1. Ta2Ir5RuGe4 (I4/mmm): MACE-MPA-0 (machine-learned potential) volume of the unit cell 354.9 Å³, number of atoms in the cell 24, volume per atom 14.79 Å³
2. TaRu4Al3 (Cmmm): r2SCAN volume of the unit cell (Z = 4) 445.2 Å³
3. Sr2Ca2Zn2Bi3As (Cm): r2SCAN+D3(BJ)-ATM volume of the unit cell 583.5 Å³, number of formula units Z 2, volume per atom 29.18 Å³
4. PbZn4Se5 (I4/mmm): r2SCAN volume of the unit cell (Z = 2) 424.7 Å³
5. Rb2RhCl6 (Fm-3m): r2SCAN+rVV10 volume of the unit cell 925.6 Å³, number of atoms in the cell 36
6. TlGaO2Cl2 (C2/c): SCAN+rVV10 volume of the unit cell 442.8 Å³, number of formula units Z 4
7. ZrGeSi4N8 (R3m): LDA volume of the unit cell (hexagonal axes, Z = 3) 392.6 Å³
8. Rb2Li2ThO4 (C2/m): HSE12 volume of the unit cell (18 atoms) 290.7 Å³
9. TaRu2Co (P4/mmm): MACE-MPA-0 (machine-learned potential) volume of the unit cell 56.07 Å³, number of formula units Z 1, volume per atom 14.02 Å³
10. YGaN2 (P2/m): r2SCAN volume of the unit cell (12 atoms) 146.3 Å³
11. half-Heusler yttrium platinum antimonide: PBEsol volume of the unit cell 278.5 Å³, number of formula units Z 4, volume per atom 23.21 Å³
12. HfMoS4 (C2/m): rev-vdW-DF2 volume of the unit cell 232.6 Å³, number of formula units Z 2, volume per atom 19.38 Å³